MnNiAg₂O₄ (space group P2/m) was studied in r²SCAN+U, where its lattice vibrational free energy at 50 K equals 62 meV per atom, its lattice vibrational free energy at 100 K equals 60 meV per atom, its lattice vibrational free energy at 200 K equals 50 meV per atom, its lattice vibrational free energy at 298 K equals 32 meV per atom, its lattice vibrational free energy at 600 K equals -60 meV per atom and its lattice vibrational free energy at 1000 K equals -238 meV per atom.

Sr2GaGeN (space group P21/m) was studied in r2SCAN, where its lattice vibrational free energy at 50 K equals 34 meV per atom, its lattice vibrational free energy at 100 K equals 30 meV per atom, its lattice vibrational free energy at 200 K equals 11 meV per atom, its lattice vibrational free energy at 298 K equals -19 meV per atom, its lattice vibrational free energy at 600 K equals -153 meV per atom and its lattice vibrational free energy at 1000 K equals -389 meV per atom.

AuCuY₂O₄ (space group P-6m2) was studied in r2SCAN, where its lattice vibrational free energy at 50 K equals 54 meV per atom, its lattice vibrational free energy at 100 K equals 50 meV per atom, its lattice vibrational free energy at 200 K equals 36 meV per atom, its lattice vibrational free energy at 298 K equals 13 meV per atom, its lattice vibrational free energy at 600 K equals -96 meV per atom and its lattice vibrational free energy at 1000 K equals -296 meV per atom.

Within r2SCAN, B20 GaPd is found to have a lattice vibrational free energy at 50 K of 26 meV per atom, a lattice vibrational free energy at 100 K of 22 meV per atom, a lattice vibrational free energy at 200 K of 0.0 meV per atom, a lattice vibrational free energy at 298 K of -32 meV per atom, a lattice vibrational free energy at 600 K of -176 meV per atom and a lattice vibrational free energy at 1000 K of -426 meV per atom.